Simulation summary

LN-type zinc metatitanate by PET-OMat-S (machine-learned potential) -> modulus of rigidity (Hill average) 63.18 GPa, E_VRH 168.2 GPa, elastic stiffness constant C11 287.3 GPa, elastic stiffness constant C12 150.8 GPa, elastic stiffness constant C13 102.5 GPa, elastic stiffness constant C33 231.6 GPa
HfSnSSe3 [Cm] by rVV10 (remark: doubtful: it relaxed to a cell whose proportions differ from the given one's by over 8%) -> modulus of rigidity (Hill average) 19.34 GPa, E_VRH 48.98 GPa, elastic stiffness constant C11 109.7 GPa, elastic stiffness constant C12 26.76 GPa, elastic stiffness constant C13 12.58 GPa
KNa2AgO2 [I4/mmm] by MACE-MPA-0 (machine-learned potential) -> modulus of rigidity (Hill average) 9.17 GPa, E_VRH 25.14 GPa, elastic stiffness constant C11 52.51 GPa, elastic stiffness constant C12 17.50 GPa, elastic stiffness constant C13 24.66 GPa, elastic stiffness constant C33 55.04 GPa
CaScAl6 [P4/mmm] by PET-OMat-S (machine-learned potential) -> modulus of rigidity (Hill average) 50.43 GPa, E_VRH 120.9 GPa, elastic stiffness constant C11 134.0 GPa, elastic stiffness constant C12 34.72 GPa, elastic stiffness constant C13 34.10 GPa, elastic stiffness constant C33 129.1 GPa
Mg3Cu2Ag3 [P-62m] by SevenNet-0 (machine-learned potential) -> modulus of rigidity (Hill average) 24.19 GPa, E_VRH 65.05 GPa, elastic stiffness constant C11 120.0 GPa, elastic stiffness constant C12 62.13 GPa, elastic stiffness constant C13 52.92 GPa, elastic stiffness constant C33 75.88 GPa
Ti2ZnN [R-3m] by PET-MAD-S 1.6 (machine-learned potential) -> modulus of rigidity (Hill average) 91.10 GPa, E_VRH 225.1 GPa, elastic stiffness constant C11 297.2 GPa, elastic stiffness constant C12 64.05 GPa, elastic stiffness constant C13 77.04 GPa, elastic stiffness constant C33 249.0 GPa